triclinic Co₂Pt₃NiCuAu in P1̄ was studied in DFT-PBEsol, where its cell volume (Z = 2) equals 212.7 Å³ and its volume per atom equals 13.29 Å³. Within PET-OMat-S (machine-learned potential), tetragonal Mg₃LiHg₂ in P4/mmm is found to have a unit cell volume of 124.7 Å³, a number of atoms in the cell of 6 and a volume per atom of 20.78 Å³. Within PET-OMat-S (machine-learned potential), rhombohedral Cd₃Hg₂S₂Te₃ in R3m is found to have a unit-cell volume (hexagonal axes) of 971.4 Å³ and a number of formula units Z of 3. monoclinic Cs₂NaInCl₄ in P2/m was studied in SevenNet-l3i5 (machine-learned potential), where its unit-cell volume (8 atoms) equals 288.1 Å³. cubic LaPt₃B in Pm3̄m was studied in DFT-PBEsol, where its unit cell volume equals 83.42 Å³ and its number of atoms in the cell equals 5. tetragonal CdSnSe₂ in P4mm was studied in DFT (LDA), where its volume of the unit cell (Z = 1) equals 99.80 Å³ and its volume per atom equals 24.95 Å³. Within DFT-r2SCAN, Ga4BAs5 in R3m is found to have a unit-cell volume (hexagonal axes) of 628.6 Å³ and a number of formula units Z of 3. rhombohedral Cd₄ZnS₄Se in R3m was studied in PET-OMat-S (machine-learned potential), where its conventional cell volume (hexagonal axes) equals 769.0 Å³ and its number of formula units Z equals 3. Within PET-OMat-S (machine-learned potential), InAlPSb in P21/m is found to have a volume of the unit cell of 188.3 Å³ and a number of formula units Z of 2. Within TM, Ir4N in Pm-3m is found to have a volume of the unit cell (5 atoms) of 65.68 Å³ and a volume per atom of 13.14 Å³. Within DFT-PBEsol, rhombohedral SrPbSe₂ in R3̄m is found to have a unit cell volume (hexagonal axes, 12 atoms) of 352.2 Å³. tetragonal VNbCN in I4₁md was studied in DFT-PBEsol, where its unit cell volume (Z = 4) equals 156.9 Å³. Within DFT-r2SCAN, tetragonal SrNi₂Ge₂ in I4/mmm is found to have a unit cell volume (10 atoms) of 178.4 Å³. monoclinic GaIn₂BP₄ in Pm was studied in PET-OMat-S+D3(BJ) (machine-learned potential), where its unit cell volume equals 159.3 Å³ and its number of formula units Z equals 1. cubic Rb₂HgZnF₆ in Fm3̄m was studied in DFT-r2SCAN, where its cell volume V equals 645.2 Å³ and its number of formula units Z equals 4. Within DFT-PBEsol, B20 RuGe in P213 is found to have a unit-cell volume of 112.6 Å³ and a number of atoms in the cell of 8. monoclinic Sr₂CaMgCu₄P₄ in C2/m was studied in DFT-r2SCAN, where its unit-cell volume equals 448.7 Å³ and its number of atoms in the cell equals 24. rhombohedral Zn₇S₂Se₅ in R3m was studied in DFT (LDA), where its volume of the unit cell (hexagonal axes, 42 atoms) equals 878.1 Å³. orthorhombic Gd₂CoSn₄ in Amm2 was studied in DFT-r2SCAN, where its conventional cell volume equals 338.0 Å³ and its number of atoms in the cell equals 14. kyanite (Al₂SiO₅) in P1̄ was studied in DFT-PBEsol, where its unit cell volume (Z = 4) equals 295.7 Å³. monoclinic Zn₄Si₃GeAs₈ in C2 was studied in DFT-PBEsol, where its unit cell volume equals 696.1 Å³, its number of formula units Z equals 2 and its volume per atom equals 21.75 Å³. Ruddlesden–Popper Li₂SrNb₂O₇ in I4/mmm was studied in DFT-PBEsol, where its cell volume (Z = 2) equals 280.3 Å³. trigonal Be₂As₂O₇ in P3̄1m was studied in r²SCAN+rVV10, where its unit cell volume equals 122.0 Å³ and its number of formula units Z equals 1. Within DFT-PBEsol, MgZnIn2 in R-3m is found to have a unit cell volume (hexagonal axes) of 258.4 Å³ and a number of formula units Z of 3. orthorhombic PbSn₃O₄ in Amm2 was studied in PBE+D3(BJ), where its volume of the conventional unit cell equals 287.6 Å³ and its number of formula units Z equals 2. monoclinic Y₂Rh₂Si in C2/c was studied in DFT-r2SCAN, where its cell volume (Z = 4) equals 389.2 Å³ and its volume per atom equals 19.46 Å³. monoclinic LaScBr₄Cl₂ in Pm was studied in DFT-PBEsol (remark: doubtful: it relaxed to a cell whose proportions differ from the given one's by over 8%), where its volume of the unit cell equals 232.8 Å³, its number of formula units Z equals 1 and its volume per atom equals 29.10 Å³. Within DFT-r2SCAN, trigonal Ti₃Ru₂Cu in P3̄m1 is found to have a volume of the conventional unit cell (6 atoms) of 86.50 Å³. beta-O in R-3m was studied in optB88-vdW, where its cell volume V (hexagonal axes) equals 83.14 Å³ and its number of atoms in the cell equals 6. tetragonal PbSnO₃ in P4/mbm was studied in DFT-PBEsol, where its unit cell volume (10 atoms) equals 134.8 Å³. tetragonal Rh₃Pd in I4/mmm was studied in rSCAN, where its unit cell volume equals 112.9 Å³ and its number of atoms in the cell equals 8. Within rev-vdW-DF2, cubic WRu₄Ga₃ in Im3̄m is found to have a unit cell volume (Z = 2) of 223.7 Å³ and a volume per atom of 13.98 Å³.